At the DFT-r2SCAN level, Rh$_2$CaP$_2$ (P-3m1) shows a real permittivity ε′ at 633 nm of 3.0 and an imaginary part of the dielectric function at 633 nm of 13.

According to DFT-r2SCAN, GaNi$_9$Fe$_2$ (P4/mmm) has a real permittivity ε′ at 633 nm of -15 and an imaginary part of the dielectric function at 633 nm of 31.

According to DFT-r2SCAN, Ni20Zn3P6 (Fm-3m) has a real permittivity ε′ at 633 nm of -4.1 and an imaginary part of the dielectric function at 633 nm of 16.

At the DFT-r2SCAN level, NpPtRb$_2$O$_6$ (I4/mmm) shows a real permittivity ε′ at 633 nm of 3.7 and an imaginary part of the dielectric function at 633 nm of 6.8.